DFT results

DFT-r2SCAN predicts that Na2O4Se (Fddd) has a C11 of 78.8 GPa, a C12 of 25.0 GPa, a C13 of 29.8 GPa, a C22 of 69.3 GPa, a C23 of 13.6 GPa and a C33 of 114 GPa. r2SCAN+rVV10 gives In3SnSe4 (I4/mmm) a C11 of 97.8 GPa, a C12 of 39.7 GPa, a C13 of 41.4 GPa, a C33 of 89.9 GPa, a C44 of 13.6 GPa and a C66 of 14.7 GPa. r2SCAN+rVV10 gives AsLaSeZn (R-3m) a C11 of 89.6 GPa, a C12 of 29.6 GPa, a C13 of 22.5 GPa, a C33 of 35.7 GPa, a C44 of 12.1 GPa and a C14 of 0.6 GPa. DFT-r2SCAN gives BeGeNa2O4 (P21/c) a C44 of 46.9 GPa, a C55 of 55.7 GPa, a C66 of 57.1 GPa, a C15 of 3.5 GPa, a C25 of -5.0 GPa and a C35 of 8.0 GPa. DFT-r2SCAN predicts that MgRh2B (magnesium rhodium boride) (Pmma) (remark: elastically unstable) has a C44 of 89.2 GPa, a C55 of -23.3 GPa and a C66 of 58.6 GPa. DFT-r2SCAN gives the Ta-Ga compound TaGa2 (Cmcm) a C44 of 80.6 GPa, a C55 of 154 GPa and a C66 of 116 GPa. DFT-r2SCAN gives Ba4PtTi2O10 (Cmce) a C11 of 192 GPa, a C12 of 72.2 GPa, a C13 of 60.3 GPa, a C22 of 171 GPa, a C23 of 73.6 GPa and a C33 of 149 GPa. DFT-r2SCAN predicts that the V-Au-Al compound V6AuAl (Pm-3) has a C11 of 271 GPa, a C12 of 76.4 GPa and a C44 of 66.0 GPa. DFT-r2SCAN gives the Sc-Ni-Al compound Sc3Ni8Al (R3m) a C11 of 256 GPa, a C12 of 124 GPa, a C13 of 106 GPa, a C33 of 275 GPa, a C44 of 56.2 GPa and a C14 of -14.1 GPa. DFT-r2SCAN gives Ba6Mg11F34 (barium magnesium fluoride) (P-1) a C44 of 36.9 GPa, a C55 of 33.5 GPa, a C66 of 39.2 GPa, a C14 of -1.1 GPa, a C15 of -1.6 GPa and a C16 of -0.6 GPa. r2SCAN+rVV10 predicts that C2H7O8P2Yb (P-1) has a C44 of 16.5 GPa, a C55 of 20.7 GPa, a C66 of 18.8 GPa, a C14 of 7.0 GPa, a C15 of -4.6 GPa and a C16 of -3.7 GPa. r2SCAN+U+rVV10 predicts that MnF5 (manganese fluoride) (P21) has a C44 of 13.9 GPa, a C55 of 8.8 GPa, a C66 of 8.8 GPa, a C15 of -3.0 GPa, a C25 of 1.2 GPa and a C35 of -1.1 GPa. DFT-r2SCAN predicts that Be3(AsO4)2·2H2O (C2/c) has a C46 of -1.6 GPa. DFT-r2SCAN gives Mg5Rh6P (Immm) a C11 of 244 GPa, a C12 of 86.2 GPa, a C13 of 87.3 GPa, a C22 of 226 GPa, a C23 of 97.5 GPa and a C33 of 247 GPa. r2SCAN+U and HSE06 predicts that CaFeLaO6Ti (Pc) has a C44 of 109 GPa, a C55 of 101 GPa, a C66 of 85.6 GPa, a C15 of -1.1 GPa, a C25 of 1.1 GPa and a C35 of -0.8 GPa. DFT-r2SCAN predicts that the Ba-Rh-In compound BaRhIn (P21/c) has a C46 of -0.3 GPa. DFT-r2SCAN gives the Fe-Rh-Ir compound Fe3RhIr2 (Cmmm) a C44 of 158 GPa, a C55 of 158 GPa and a C66 of 47.1 GPa. DFT-r2SCAN gives Zn2GaPN4 (I-4) a C11 of 298 GPa, a C12 of 141 GPa, a C13 of 160 GPa, a C33 of 284 GPa, a C44 of 156 GPa and a C66 of 138 GPa. DFT-r2SCAN gives the V-W-Mo compound VWMo2 (P4/mmm) a C11 of 479 GPa, a C12 of 157 GPa, a C13 of 162 GPa, a C33 of 479 GPa, a C44 of 89.6 GPa and a C66 of 95.0 GPa. DFT-r2SCAN predicts that HfCu3Si2 (hafnium copper silicide) (C2/m) has a C11 of 212 GPa, a C12 of 122 GPa, a C13 of 133 GPa, a C22 of 228 GPa, a C23 of 106 GPa and a C33 of 216 GPa. r2SCAN+rVV10 predicts that LaBi3Se6 (lanthanum bismuth selenide) (P21/m) has a C44 of 12.1 GPa, a C55 of 9.6 GPa, a C66 of 24.9 GPa, a C15 of 2.1 GPa, a C25 of 3.9 GPa and a C35 of -0.2 GPa. DFT-r2SCAN predicts that BaCa2MoO6 (R-3) has a C11 of 190 GPa, a C12 of 74.8 GPa, a C13 of 38.3 GPa, a C33 of 112 GPa, a C44 of 28.8 GPa and a C14 of 3.5 GPa. DFT-r2SCAN gives LaIrSi (lanthanum iridium silicide) (P213) a C11 of 140 GPa, a C12 of 107 GPa and a C44 of 29.3 GPa. DFT-r2SCAN gives Y2FeGe2 (yttrium iron germanide) (C2/m) a C11 of 151 GPa, a C12 of 56.9 GPa, a C13 of 37.7 GPa, a C22 of 176 GPa, a C23 of 54.1 GPa and a C33 of 174 GPa.